Computed values

With revTPSS, we obtain for Bi2RuAlO6 [P4/mmm] (remark: another spin order may be lower) a net magnetic moment of 1.09 μB/formula unit.

With r2SCAN0, we obtain for Sc16Mg7CuO32 [P-43m] (remark: the magnetic order is undecided) a net moment of 1.00 μB/formula unit.

Calculations on Ga2MgTe4 [I-4] with r2SCAN yield a total spin moment per formula unit of 0.00 μB.

With r2SCAN, we obtain for Mo6BC2 [P-31m] a total magnetic moment per formula unit of 0.00 μB.

Calculations on SnAu2Mg [P4/mmm] with r2SCAN yield a magnetic moment per formula unit of 0.00 μB.

Calculations on CuP4O11 [P-1] with r2SCAN yield a magnetic moment per formula unit of 1.00 μB.

With r2SCAN, we obtain for Al7Nb16C8P [P-6m2] a net moment of 0.00 μB/formula unit.

With r2SCAN, we obtain for BaNpP2O8 [C2/c] a magnetic moment of 0.00 μB/formula unit.

With BLYP, we obtain for RhCs2Cl2Br4 [I4/mmm] (remark: another spin order may be lower) a magnetic moment of 0.86 μB/formula unit.

With r2SCAN, we obtain for CdLiSb [P6_3mc] a net magnetic moment of 0.00 μB per formula unit.

Calculations on Lu3BaO4N [Cmc2_1] with PBE yield a total spin moment of 0.00 μB per formula unit.

Calculations on IrRh4Sr2B4 [Fmmm] with r2SCAN yield a net moment of 0.00 μB/formula unit.